formula & space group & method & result \\
\hline
BiBa$_5$At$_5$ & #12 & r2SCAN+rVV10 & average Bader volume per Ba atom 32.0 Å^3; average Bader volume per Bi atom 63.4 Å^3; average Bader volume per At atom 60.5 Å^3 \\
AgPd$_9$Hf$_2$ & #123 & DFT (r2SCAN) & average Bader volume per Hf atom 12.3 Å^3; average Bader volume per Pd atom 16.5 Å^3; average Bader volume per Ag atom 15.6 Å^3 \\
NbTi$_2$Zr & #51 & DFT (r2SCAN) & average Bader volume per Zr atom 21.0 Å^3; average Bader volume per Ti atom 15.2 Å^3; average Bader volume per Nb atom 24.7 Å^3 \\
Zr$_2$Hf & #63 & DFT (r2SCAN) & average Bader volume per Hf atom 25.2 Å^3; average Bader volume per Zr atom 22.0 Å^3 \\
C6H12Cl4Hg2N4 & Fddd & r2SCAN+rVV10 & average Bader volume per Hg atom 21.6 Å^3; average Bader volume per C atom 6.8 Å^3; average Bader volume per N atom 10.0 Å^3; average Bader volume per H atom 5.9 Å^3; average Bader volume per Cl atom 29.4 Å^3 \\
Ti2Bi & I4/mmm & DFT (r2SCAN) & average Bader volume per Ti atom 14.9 Å^3; average Bader volume per Bi atom 28.2 Å^3 \\
AgIO$_2$F$_2$ & #63 & r2SCAN+rVV10 & average Bader volume per Ag atom 19.6 Å^3; average Bader volume per I atom 16.0 Å^3; average Bader volume per O atom 15.7 Å^3; average Bader volume per F atom 15.1 Å^3 \\
Bi$_3$InPd & #12 & r2SCAN+rVV10 & average Bader volume per Pd atom 20.6 Å^3; average Bader volume per In atom 23.8 Å^3; average Bader volume per Bi atom 30.7 Å^3 \\
TaLiO$_3$ & #12 & DFT (r2SCAN) & average Bader volume per Li atom 3.4 Å^3; average Bader volume per Ta atom 9.3 Å^3; average Bader volume per O atom 15.7 Å^3 \\
CsBiCdTe3 & Cmcm & r2SCAN+rVV10 & average Bader volume per Cs atom 39.4 Å^3; average Bader volume per Bi atom 26.1 Å^3; average Bader volume per Cd atom 22.5 Å^3; average Bader volume per Te atom 45.9 Å^3 \\
Cr2AlSi3 & P4mm & DFT (r2SCAN) & average Bader volume per Cr atom 11.9 Å^3; average Bader volume per Al atom 6.4 Å^3; average Bader volume per Si atom 14.2 Å^3 \\
Ti2ZnSn & I4/mmm & DFT (r2SCAN) & average Bader volume per Ti atom 12.8 Å^3; average Bader volume per Zn atom 17.6 Å^3; average Bader volume per Sn atom 24.8 Å^3 \\
Al$_4$Au$_6$Ca & #187 & DFT (r2SCAN) & average Bader volume per Ca atom 14.1 Å^3; average Bader volume per Au atom 25.8 Å^3; average Bader volume per Al atom 7.7 Å^3 \\
Hf2FeRh & P4/mmm & DFT (r2SCAN) & average Bader volume per Hf atom 13.8 Å^3; average Bader volume per Fe atom 17.2 Å^3; average Bader volume per Rh atom 21.1 Å^3 \\
ScNiCu4 & F-43m & DFT (r2SCAN) & average Bader volume per Sc atom 10.4 Å^3; average Bader volume per Ni atom 15.1 Å^3; average Bader volume per Cu atom 13.0 Å^3 \\
GeO & #87 & r2SCAN+rVV10 & average Bader volume per Ge atom 20.1 Å^3; average Bader volume per O atom 13.7 Å^3 \\
La$_4$AsPSe$_2$ & #10 & r2SCAN+rVV10 & average Bader volume per La atom 23.0 Å^3; average Bader volume per As atom 34.2 Å^3; average Bader volume per P atom 32.6 Å^3; average Bader volume per Se atom 33.8 Å^3 \\
Sn$_4$Pd & #125 & DFT (r2SCAN) & average Bader volume per Pd atom 20.5 Å^3; average Bader volume per Sn atom 25.3 Å^3 \\
CoTlCsCl$_4$ & #11 & r2SCAN+U+rVV10 & average Bader volume per Cs atom 37.7 Å^3; average Bader volume per Tl atom 30.1 Å^3; average Bader volume per Co atom 12.3 Å^3; average Bader volume per Cl atom 32.0 Å^3 \\
FeAlTeO6 & P-31c & r2SCAN+U & average Bader volume per Fe atom 8.0 Å^3; average Bader volume per Al atom 3.1 Å^3; average Bader volume per Te atom 8.3 Å^3; average Bader volume per O atom 12.1 Å^3 \\
C$_{18}$H$_{20}$Br$_2$N$_4$O$_6$ & #2 & r2SCAN+rVV10 & average Bader volume per C atom 8.5 Å^3; average Bader volume per H atom 5.3 Å^3; average Bader volume per O atom 17.3 Å^3; average Bader volume per N atom 13.4 Å^3; average Bader volume per Br atom 37.1 Å^3 \\
Ca3AuN & Pm-3m & DFT (r2SCAN) & average Bader volume per Ca atom 14.6 Å^3; average Bader volume per Au atom 47.3 Å^3; average Bader volume per N atom 19.7 Å^3 \\
C$_{12}$H$_{14}$O$_6$ & #20 & r2SCAN+rVV10 & average Bader volume per C atom 8.5 Å^3; average Bader volume per H atom 5.4 Å^3; average Bader volume per O atom 16.1 Å^3 \\
CuCrSe4 & P21/c & DFT (r2SCAN) & average Bader volume per Cu atom 12.4 Å^3; average Bader volume per Cr atom 11.0 Å^3; average Bader volume per Se atom 23.1 Å^3 \\
Pt$_3$Nb$_2$S$_8$ & #55 & DFT (r2SCAN) & average Bader volume per Pt atom 18.3 Å^3; average Bader volume per Nb atom 11.7 Å^3; average Bader volume per S atom 23.6 Å^3 \\
InAuTe & #156 & r2SCAN+rVV10 & average Bader volume per Au atom 24.6 Å^3; average Bader volume per In atom 19.8 Å^3; average Bader volume per Te atom 29.8 Å^3 \\
PaNaKI$_6$ & #163 & r2SCAN+rVV10 & average Bader volume per K atom 22.8 Å^3; average Bader volume per Na atom 10.0 Å^3; average Bader volume per Pa atom 22.5 Å^3; average Bader volume per I atom 56.1 Å^3 \\
La$_7$As$_5$Te & #63 & r2SCAN+rVV10 & average Bader volume per La atom 25.7 Å^3; average Bader volume per As atom 35.5 Å^3; average Bader volume per Te atom 46.6 Å^3 \\
Co & Fm-3m & DFT (r2SCAN) & average Bader volume per Co atom 10.8 Å^3 \\
AlCaH$_5$ & #14 & DFT (r2SCAN) & average Bader volume per Ca atom 13.1 Å^3; average Bader volume per Al atom 4.5 Å^3; average Bader volume per H atom 10.3 Å^3 \\
Al$_3$Pd$_4$Zr$_2$ & #12 & DFT (r2SCAN) & average Bader volume per Zr atom 13.8 Å^3; average Bader volume per Pd atom 22.9 Å^3; average Bader volume per Al atom 10.5 Å^3 \\
Bi$_8$PdSr$_4$ & #25 & r2SCAN+rVV10 & average Bader volume per Sr atom 20.8 Å^3; average Bader volume per Pd atom 23.7 Å^3; average Bader volume per Bi atom 38.5 Å^3 \\